Calculations on RbLiO (P63/mmc) with r2SCAN yield a total magnetic moment of 0.00 μB/formula unit.

With r2SCAN, we obtain for Li3CuU2S6 (P-1) a net magnetisation per formula unit of 4.00 Bohr magnetons.